First-principles data

Task: estimate the HSE06 result for Fr2ZnF5 [#123] (-1% uniaxial strain along [110]).
Answer: lowest q = 0 optical phonon frequency ν_opt (minus sign if imaginary) 40.17 cm⁻¹